Computed values

formula, space group, theory, mean E_vac for a set of vacancies [eV]
fcc Ag, -, r²SCAN, 0.87
Ho2ScIr2Si3, Cmcm, r²SCAN, 1.86
MgNiAl4, Cmcm, r²SCAN, 0.97
Ir2GaGe2, P-3m1, r²SCAN, 0.64
Ti3Co4Cu, R-3m, r²SCAN, 1.34
Mn6AlSi, P4/mmm, r²SCAN, 1.68
FeCoGe4, I422, r²SCAN, 0.60
Cu8Si, I4/mmm, r²SCAN, 0.82
C15 ScAl2, Fd-3m, r²SCAN, 1.81
Sc2CoSi2, C2/m, r²SCAN, 2.11